DFT results

With derived from G₀W₀@r2SCAN, we obtain for Sr4SiAs4 in No. 121 (start: r²SCAN) a calculated absolute difference between the G0W0 band gap and 1.7 eV of 0.02 eV.